- Rh4Zn3Al in #123: r²SCAN permittivity at 633 nm (ε1) -0.55, permittivity at 633 nm (ε2) 13
- V2MnNiIr2Al2 in #115: r²SCAN permittivity at 633 nm (ε1) 4.6, permittivity at 633 nm (ε2) 20
- Mg2Ag3 in #12: r²SCAN permittivity at 633 nm (ε1) -9.7, permittivity at 633 nm (ε2) 7.5
- Sn3SbAs4 in Cmmm: r²SCAN permittivity at 633 nm (ε1) -32, permittivity at 633 nm (ε2) 40